Computed values

[DFT-r2SCAN] NiNaIO6 (P312): phonon cut-off frequency ν_max = 729 cm⁻¹, highest LO phonon frequency at Γ = 729 cm⁻¹, average phonon frequency ⟨ω⟩ = 411 cm⁻¹, Debye temperature ΘD based on the mean phonon frequency ⟨ω⟩ = 788 K, largest gap in the phonon spectrum = 106 cm⁻¹, energy of zero-point lattice vibrations = 76.3 meV per atom
[DFT-r2SCAN] SrBi2O6 (strontium bismuth oxide) (P6_3/mcm): phonon cut-off frequency ν_max = 591 cm⁻¹, highest LO phonon frequency at Γ = 586 cm⁻¹, average phonon frequency ⟨ω⟩ = 314 cm⁻¹, Debye temperature ΘD based on the mean phonon frequency ⟨ω⟩ = 602 K, largest gap in the phonon spectrum = 82 cm⁻¹, energy of zero-point lattice vibrations = 58.4 meV per atom
[DFT-r2SCAN] ZrGe2O6 (C2/c): phonon cut-off frequency ν_max = 990 cm⁻¹, highest LO phonon frequency at Γ = 990 cm⁻¹, average phonon frequency ⟨ω⟩ = 406 cm⁻¹, Debye temperature ΘD based on the mean phonon frequency ⟨ω⟩ = 779 K, largest gap in the phonon spectrum = 79 cm⁻¹, energy of zero-point lattice vibrations = 75.5 meV per atom
[DFT-r2SCAN] RbTaWO6 (rubidium tantalum tungsten oxide) (Ima2): phonon cut-off frequency ν_max = 975 cm⁻¹, highest LO phonon frequency at Γ = 975 cm⁻¹, average phonon frequency ⟨ω⟩ = 348 cm⁻¹, Debye temperature ΘD based on the mean phonon frequency ⟨ω⟩ = 668 K, largest gap in the phonon spectrum = 34 cm⁻¹, energy of zero-point lattice vibrations = 64.7 meV per atom
[DFT-r2SCAN] Bi2GdO4I (P4/mmm): phonon cut-off frequency ν_max = 553 cm⁻¹, average phonon frequency ⟨ω⟩ = 240 cm⁻¹, Debye temperature ΘD based on the mean phonon frequency ⟨ω⟩ = 461 K, largest gap in the phonon spectrum = 0 cm⁻¹, energy of zero-point lattice vibrations = 44.7 meV per atom, constant-volume specific heat (Cv, 298 K) = 0.226 J/g·K
[r2SCAN+rVV10] Rb3PbCl5 (rubidium lead chloride) (Pnma): phonon cut-off frequency ν_max = 225 cm⁻¹, highest LO phonon frequency at Γ = 225 cm⁻¹, average phonon frequency ⟨ω⟩ = 105 cm⁻¹, Debye temperature ΘD based on the mean phonon frequency ⟨ω⟩ = 202 K, largest gap in the phonon spectrum = 0 cm⁻¹, energy of zero-point lattice vibrations = 19.6 meV per atom
[DFT-r2SCAN] Ba3RhC3N3 (P6_3/m): phonon cut-off frequency ν_max = 1781 cm⁻¹, average phonon frequency ⟨ω⟩ = 393 cm⁻¹, Debye temperature ΘD based on the mean phonon frequency ⟨ω⟩ = 754 K, largest gap in the phonon spectrum = 1124 cm⁻¹, energy of zero-point lattice vibrations = 73.1 meV per atom, constant-volume specific heat (Cv, 298 K) = 0.325 J/g·K
[r2SCAN+U] K3MoF7 (potassium molybdenum fluoride) (Cm): phonon cut-off frequency ν_max = 551 cm⁻¹, highest LO phonon frequency at Γ = 551 cm⁻¹
[DFT-r2SCAN] BaMo2O5(SeO3)2 (Cmc21): phonon cut-off frequency ν_max = 986 cm⁻¹, highest LO phonon frequency at Γ = 986 cm⁻¹, average phonon frequency ⟨ω⟩ = 369 cm⁻¹, Debye temperature ΘD based on the mean phonon frequency ⟨ω⟩ = 709 K, largest gap in the phonon spectrum = 51 cm⁻¹, energy of zero-point lattice vibrations = 68.7 meV per atom